DFT results

[GGA-PBEsol] CuAu-ordered GaCuS2 in P-4m2, No. 115: cell volume V (4 atoms) = 74.28 Å³, volume per atom = 18.57 Å³
[r²SCAN] Cu2HgGeS2Se2 in P1: cell volume = 172.1 Å³, number of atoms in the cell = 8, volume per atom = 21.51 Å³
[GFN1-xTB (tight binding)] Ga2Al3BAs6 in P3m1: cell volume V (Z = 1) = 251.5 Å³, volume per atom = 20.95 Å³
[r²SCAN] Ti2CuZn3 in R-3m: volume of the unit cell (hexagonal axes, 18 atoms) = 258.9 Å³
[r2SCAN+U] monoclinic FeCoF6 in P2/c, No. 13: volume of the conventional unit cell = 197.6 Å³, number of formula units Z = 2
[r²SCAN] cubic Zn6GeO8 in Fm-3m, No. 225: unit cell volume (60 atoms) = 612.8 Å³
[EAM (force field)] L12 Pt3Zr in Pm-3m, No. 221: cell volume (4 atoms) = 69.81 Å³, volume per atom = 17.45 Å³
[r²SCAN] hexagonal NiLaAs in P63/mmc, No. 194: cell volume (Z = 4) = 246.8 Å³
[PET-OMAD-S (machine-learned potential)] tetragonal Cu2BaAs2 in P4/nmm, No. 129: unit cell volume = 192.8 Å³, number of formula units Z = 2
[GGA-PBEsol] triclinic GaBa in P-1, No. 2: unit cell volume (8 atoms) = 252.9 Å³, volume per atom = 31.61 Å³
[PBEsol+D3] rhombohedral LiIBr2 in R-3m, No. 166: volume of the conventional unit cell (hexagonal axes) = 339.7 Å³, number of formula units Z = 3, volume per atom = 28.31 Å³
[r²SCAN] elpasolite ErNaRb2F6: volume of the unit cell = 676.8 Å³, number of formula units Z = 4, volume per atom = 16.92 Å³
[r²SCAN] monoclinic Ru6PdPtSi4 in Pm, No. 6: cell volume = 160.2 Å³, number of atoms in the cell = 12, volume per atom = 13.35 Å³
[optB86b-vdW] orthorhombic SnIn in Pmmn, No. 59: unit cell volume = 107.6 Å³, number of formula units Z = 2
[r²SCAN] Sc2GeHfO7 in Cm: cell volume V (22 atoms) = 297.4 Å³
[r²SCAN] orthorhombic PtCsGe in Cmce, No. 64: unit cell volume = 789.6 Å³, number of atoms in the cell = 24